compound & symmetry & functional & remark & net moment per formula unit [μB] \\
\hline
MnCdMgTe3 & P3m1 & r²SCAN & - & 0.00 \\
Sc3AlN2 & P63/mmc & r²SCAN & - & 0.00 \\
Ag2Sb2MnSe6 & C2/c & r²SCAN & another spin order may be lower & 3.92 \\
Sn3VSSe7 & Pm & HISS & another spin order may be lower & 1.00 \\
SrKSb & Pnma & r²SCAN & - & 0.00 \\
ReWSe4 & P-6m2 & GGA-PBEsol & - & 0.00 \\
Ru3BaO6 & Cmcm & r²SCAN & the magnetic order is undecided & 0.00 \\
VBa2O3H & Immm & BEEF-vdW & - & 0.00 \\